* VPd3 (space group #69): DFT-PBEsol volume of the conventional unit cell (16 atoms) 224.7 Å³
* C14H8Se2 (space group #14): r2SCAN+D3(BJ) conventional cell volume 551.2 Å³, number of formula units Z 2
* Sc3TaN4 (space group Cmmm): DFT-r2SCAN unit cell volume (16 atoms) 176.3 Å³
* SrZnGeS4 (space group #82): mBEEF unit-cell volume (14 atoms) 344.0 Å³, volume per atom 24.57 Å³
* Ta2CN (space group #123): MACE-MPA-0 (machine-learned potential) conventional cell volume 43.83 Å³, number of atoms in the cell 4
* HfZrMo (space group #107): DFT-r2SCAN unit cell volume 120.4 Å³, number of formula units Z 2
* TaVW4 (space group #123): DFT-r2SCAN unit-cell volume (Z = 1) 94.32 Å³
* CaC2 (space group P42/mnm): DFT-HSE06 unit cell volume 103.9 Å³, number of atoms in the cell 6